First-principles data

[MS2] Ca2SnPI3 [P4/mmm]: unit cell volume = 236.7 Å³, number of formula units Z = 1